DFT (r2SCAN) predicts that Na4RuIr3Ge4 in P-42m has a net moment per formula unit of 0.00 μB.
DFT (r2SCAN) predicts that ZrSi2 in Cmcm has a net moment per formula unit of 0.00 μB.